First-principles data

Ga<sub>2</sub>TeSe<sub>4</sub> (I4/m), Se-site O (OSe), in the growth that favours it most by r2SCAN+rVV10 with HSE06 band edges (remark: further charges may be stable) -> formation energy with Fermi level at valence band top (charge +1) 1.24 eV, formation energy with Fermi level at valence band top (charge 0) 1.25 eV, formation energy with Fermi level at valence band top (charge -2) 5.24 eV
In<sub>2</sub>BaTe<sub>4</sub> (Cccm) by r2SCAN+SOC (remark: The undoped crystal's own electrons and holes change the coefficient by 10 μV/K or more up to 10¹⁸ per cm³ at 900 K, and the second set's often at heavier doping and lower temperature too. Those values hang on the gap, and on giving electrons and holes the same relaxation time. r2SCAN usually makes a gap too narrow. HSE06 gives these bands a gap of 1.40 eV) -> undoped Seebeck coefficient (600 K) -499 μV/K, undoped Seebeck coefficient (900 K) -337 μV/K
Sn<sub>2</sub>ZnHf<sub>6</sub> (P-62m) by r²SCAN -> shear modulus 68.5 GPa, Young's modulus 173 GPa, Poisson ratio 0.26, density 11.9 g/cm³, hydrostatic bulk modulus 121 GPa, universal anisotropy index 0.43
L12 InZr<sub>3</sub> by r²SCAN -> mean Bader charge (Zr) 0.50 e, mean Bader charge (In) -1.49 e